First-principles data

When Y3GeO7 (C2221) is calculated with r2SCAN, the shear modulus is 85 GPa and the Young's modulus is 218 GPa.
We ran r2SCAN+rVV10 on Cs₂Ag₂ZrTe₄ (C222) and found that its shear modulus is 12.8 GPa, its Young's modulus is 32.3 GPa, its Poisson ratio is 0.26, its density is 5.52 g/cm³, its hydrostatic bulk modulus is 22.5 GPa and its universal anisotropy index is 0.26.
We ran r2SCAN on LiBa₂ReN₄ (P2₁/m) and found that its shear modulus is 31.2 GPa, its Young's modulus is 80.7 GPa, its Poisson ratio is 0.30, its density is 6.29 g/cm³, its hydrostatic bulk modulus is 63.0 GPa and its universal anisotropy index is 0.98.
We ran r2SCAN+rVV10 on Rb₂Nb₃Cl₉ (C2/m) and found that its shear modulus is 4.9 GPa, its Young's modulus is 13.3 GPa, its Poisson ratio is 0.36, its density is 3.49 g/cm³, its hydrostatic bulk modulus is 14.7 GPa and its universal anisotropy index is 4.5.
We ran r2SCAN on Lu2ZrN2 (Immm) and found that its shear modulus is 91 GPa and its Young's modulus is 226 GPa.
We ran r2SCAN on BaPt6Ga4 (P-6m2) and found that its shear modulus is 45.1 GPa, its Young's modulus is 123 GPa, its Poisson ratio is 0.37, its density is 14 g/cm³, its hydrostatic bulk modulus is 156 GPa and its universal anisotropy index is 0.02.
We ran r2SCAN on Sr2MgZn7 (P-4m2) and found that its shear modulus is 22.9 GPa, its Young's modulus is 59.8 GPa, its Poisson ratio is 0.30, its density is 5.22 g/cm³, its hydrostatic bulk modulus is 50.6 GPa and its universal anisotropy index is 0.44.
When NbFeNi₂ (I4/mmm) is calculated with r2SCAN, the shear modulus is 88.3 GPa, the Young's modulus is 231 GPa, the Poisson ratio is 0.31, the density is 8.88 g/cm³, the hydrostatic bulk modulus is 200 GPa and the universal anisotropy index is 1.2.
We ran r2SCAN+rVV10 on AuSn₂Se (R3̄m) and found that its shear modulus is 22.6 GPa, its Young's modulus is 61.1 GPa, its Poisson ratio is 0.35, its density is 8.94 g/cm³, its hydrostatic bulk modulus is 66.2 GPa and its universal anisotropy index is 2.8.
When BaPdAgGe2 (I-4m2) is calculated with r2SCAN, the shear modulus is 31.3 GPa, the Young's modulus is 82.2 GPa, the Poisson ratio is 0.31, the density is 7.50 g/cm³, the hydrostatic bulk modulus is 73.2 GPa and the universal anisotropy index is 0.48.
We ran r2SCAN on MnNiRuAl (F4̄3m) and found that its shear modulus is 105 GPa, its Young's modulus is 266 GPa, its Poisson ratio is 0.27, its density is 7.91 g/cm³, its hydrostatic bulk modulus is 192 GPa and its universal anisotropy index is 0.43.
We ran r2SCAN on La₂IrAu (R3̄m) and found that its shear modulus is 26.0 GPa, its Young's modulus is 68.9 GPa, its Poisson ratio is 0.32, its density is 9.89 g/cm³, its hydrostatic bulk modulus is 65.0 GPa and its universal anisotropy index is 0.85.